Computed values

| compound | space group | method | electronic permittivity | refractive index | birefringence | reflectance below the gap | electronic polarisability [Å³ per formula unit] |
|---|---|---|---|---|---|---|---|
| KVHSe2O7 | P21/m | hybrid DFT (HSE06) | 3.17 | 1.78 | 0.198 | 0.079 | 16.7 |